First-principles data

MACE-MPA-0+D3(BJ) (machine-learned potential) gives barium strontium titanium oxide (Ba2SrTi3O9) (No. 123) a conventional cell volume of 188.7 Å³, a number of formula units Z of 1 and a volume per atom of 12.58 Å³.

r²SCAN gives Pt2Si (I4/mmm) a volume of the conventional unit cell of 92.69 Å³ and a number of formula units Z of 2.

PET-OMAD-S (machine-learned potential) gives Li2SrBr4 (C2/m) a volume of the conventional unit cell (14 atoms) of 417.2 Å³.

r²SCAN gives iridium boride (IrB) (No. 186) a unit cell volume of 52.48 Å³, a number of atoms in the cell of 4 and a volume per atom of 13.12 Å³.

r2SCAN+U predicts that MgMnGa2O6 (R3) has a conventional cell volume (hexagonal axes) of 289.2 Å³ and a number of formula units Z of 3.

HSEsol gives barium nickel oxide (Ba3NiO4) (No. 167) a cell volume (hexagonal axes, Z = 6) of 853.4 Å³.

PET-MAD-S 1.6 (machine-learned potential) predicts that tetragonal Cl6K2Sn has a unit cell volume (18 atoms) of 504.3 Å³ and a volume per atom of 28.01 Å³.

MACE-MPA-0 (machine-learned potential) predicts that Ti2TaMo5 (P4/mmm) has a unit cell volume (16 atoms) of 258.1 Å³.